{"formula": "Ga5NP3As", "sg": "Imm2, orthorhombic", "xc": "GGA-PBEsol", "volume of the unit cell (20 atoms) [Å³]": 370.6}
{"formula": "V5Mn2Zn3", "sg": "Pmm2, orthorhombic", "xc": "r2SCAN meta-GGA", "volume of the unit cell (20 atoms) [Å³]": 270.8}
{"formula": "Mg2Zn3Se5", "sg": "R3m, rhombohedral", "xc": "r2SCAN meta-GGA", "volume of the unit cell (hexagonal axes) [Å³]": 723.4, "number of formula units Z": 3}
{"formula": "Ra5HO4", "sg": "C2/m, monoclinic", "xc": "r2SCAN meta-GGA", "volume of the unit cell (20 atoms) [Å³]": 473.4}
{"formula": "Cu2In", "sg": "C2/c, monoclinic", "xc": "r²SCAN+SOC", "volume of the unit cell [Å³]": 177.3, "number of atoms in the cell": 12}
{"formula": "Li6AgBiO6", "sg": "R-3m, rhombohedral", "xc": "r2SCAN meta-GGA", "volume of the unit cell (hexagonal axes, Z = 3) [Å³]": 435.1}
{"formula": "Mn7Co", "sg": "R-3m, rhombohedral", "xc": "HISS", "volume of the unit cell (hexagonal axes, Z = 3) [Å³]": 416.9}
{"formula": "Tl3Ag", "sg": "Fm-3m, cubic", "xc": "MACE-MPA-0 (machine-learned potential)", "volume of the unit cell (16 atoms) [Å³]": 444.4, "volume per atom [Å³]": 27.77}
{"formula": "Ni4Zn3Al", "sg": "I4/mmm", "xc": "GGA-PBEsol", "volume of the unit cell (16 atoms) [Å³]": 184.5}
{"formula": "hexagonal Mg2Ni", "sg": "P6222", "xc": "r2SCAN meta-GGA", "volume of the unit cell [Å³]": 301.1, "number of atoms in the cell": 18}
{"formula": "Pt2CuAl", "sg": "Fm-3m", "xc": "r2SCAN meta-GGA", "volume of the unit cell [Å³]": 220.2, "number of formula units Z": 4}
{"formula": "Mn2Co4GaP", "sg": "P4/mmm", "xc": "r2SCAN meta-GGA", "volume of the unit cell [Å³]": 88.72, "number of formula units Z": 1}